DFT results

We ran r²SCAN on orthorhombic Gd₅Y₃O₁₂ (gadolinium yttrium oxide) (space group I2₁2₁2₁) (at 300 K) and found that its lattice thermal conductivity κ_L of an individual 100 nm crystallite along the a axis is 4.5 W/m·K, its phonon thermal conductivity in the b direction inside one 100 nm grain is 4.6 W/m·K and its intragrain lattice thermal conductivity along c for a grain size of 100 nm is 4.3 W/m·K. When orthorhombic MgZnPtO₄ (magnesium zinc platinum oxide) (space group Imma) (at 300 K) is calculated with r²SCAN, the lattice thermal conductivity κ_L of an individual 100 nm crystallite along the a axis is 12 W/m·K, the phonon thermal conductivity in the b direction inside one 100 nm grain is 19 W/m·K and the intragrain lattice thermal conductivity along c for a grain size of 100 nm is 9.1 W/m·K.